First-principles data

Ru2Pt (I4/mmm) / r²SCAN / Ru-site field-gradient asymmetry parameter 0.00
Cu2ZnO4 (Fd-3m) / r²SCAN / O-site field-gradient asymmetry parameter 0.00 / absolute value of eQV_zz/h at the oxygen nucleus 0.935 MHz / max. NQR freq. (O) 0.280 MHz
HfRh2Ir (P4/mmm) / r²SCAN / Hf-site field-gradient asymmetry parameter 0.00 / principal EFG component V_zz at the Rh site -3.33 ×10²¹ V/m² / Rh-site field-gradient asymmetry parameter 0.22
LiZrPd (P4/nmm) / r²SCAN / Pd-site field-gradient asymmetry parameter 0.00 / absolute value of eQV_zz/h at the palladium nucleus 103 MHz / max. NQR freq. (Pd) 30.9 MHz
Mg3PdPt (Cmcm) / r²SCAN / Pd-site field-gradient asymmetry parameter 0.06
KPt6AgB2 (P6/mmm) / r²SCAN / B-site field-gradient asymmetry parameter 0.00
Zr6CN2 (P-31m) / r²SCAN / N-site field-gradient asymmetry parameter 0.00 / absolute value of eQV_zz/h at the nitrogen nucleus 0.067 MHz / max. NQR freq. (N) 0.051 MHz
TaPt3Al2 (P4/mmm) / r²SCAN / Ta-site field-gradient asymmetry parameter 0.00 / principal EFG component V_zz at the Al site -0.56 ×10²¹ V/m² / Al-site field-gradient asymmetry parameter 0.00
Pd4InSb12 (Im-3) / r2SCAN+rVV10 / Sb-site field-gradient asymmetry parameter 0.79 / absolute value of eQV_zz/h at the antimony nucleus 100 MHz / max. NQR freq. (Sb) 27.4 MHz
MnAu3Zn (P21/m) / r²SCAN / Mn-site field-gradient asymmetry parameter 0.98 / absolute value of eQV_zz/h at the manganese nucleus 3.36 MHz / max. NQR freq. (Mn) 0.890 MHz / principal EFG component V_zz at the Zn site 0.75 ×10²¹ V/m² / Zn-site field-gradient asymmetry parameter 0.04
LaSc2Al (P4/mmm) / r²SCAN / Al-site field-gradient asymmetry parameter 0.01 / absolute value of eQV_zz/h at the aluminum nucleus 5.14 MHz / max. NQR freq. (Al) 1.54 MHz
Ta2PtC (R-3m) / r²SCAN / Ta-site field-gradient asymmetry parameter 0.00 / principal EFG component V_zz at the C site 0.19 ×10²¹ V/m² / C-site field-gradient asymmetry parameter 0.00
LaMg2Au2Zn2 (R-3m) / r²SCAN / Zn-site field-gradient asymmetry parameter 0.00 / absolute value of eQV_zz/h at the zinc nucleus 28.2 MHz / max. NQR freq. (Zn) 8.46 MHz